Compound	Symmetry	System	Functional	Calculated band gap [eV]
tetragonal YNbAsO (100)	No. 129	5.9 Å slab	PBEsol+DMFT	0.0
triclinic C₁₂H₁₀Cl₂ZnN₂O₄	No. 2	-3% [100] uniaxial strain	HSE06+D3	3.4